DFT results

crystal	symmetry	method	remark	result
Zr3N	R-3c	MACE-MPA-0 (machine-learned potential)	-	cell volume (hexagonal axes, Z = 6) 437.3 Å³
celestine (SrSO4)	Pnma	r2SCAN+rVV10	-	cell volume 301.9 Å³; number of formula units Z 4
HgK2F4	I4/mmm	SevenNet-0+D3(BJ) (machine-learned potential)	-	cell volume (14 atoms) 278.6 Å³
Pb13Rh4Sr3	Pm-3n	r2SCAN	-	cell volume 1059 Å³; number of atoms in the cell 40
MoAl	Cmmm	PBE	-	cell volume (4 atoms) 61.30 Å³; volume per atom 15.33 Å³
Mo3AlGa2Sb3	Fmm2	MACE-MPA-0 (machine-learned potential)	-	cell volume 625.1 Å³; number of formula units Z 4
Fe3MoSi2	P4/mmm	LDA	-	cell volume (Z = 1) 64.71 Å³; volume per atom 10.78 Å³
Ni2Ge	P63/mmc	r2SCAN	-	cell volume (Z = 2) 69.02 Å³
alpha-AlCaF5	-	SevenNet-0 (machine-learned potential)	-	cell volume 380.9 Å³; number of formula units Z 4
CrMn2Tl3S6	C2/m	r2SCAN	-	cell volume 502.6 Å³; number of atoms in the cell 24
KCaIrH6	F-43m	vdW-DF3-opt2	-	cell volume 414.7 Å³; number of atoms in the cell 36; volume per atom 11.52 Å³
ReW3S5Se3	P3m1	optB88-vdW	-	cell volume (12 atoms) 233.9 Å³
TaNaOCl4	C2/m	MACE-MPA-0+D3(BJ) (machine-learned potential)	-	cell volume (14 atoms) 316.2 Å³
ZnPd2PtSc4	R-3m	HSE06	-	cell volume (hexagonal axes) 435.2 Å³; number of atoms in the cell 24
SnTiPb2O6	P4/mmm	PBE	-	cell volume (10 atoms) 132.7 Å³
β-CrK2O4	-	RPBE	it relaxed far from the starting structure	cell volume (Z = 4) 553.0 Å³; volume per atom 19.75 Å³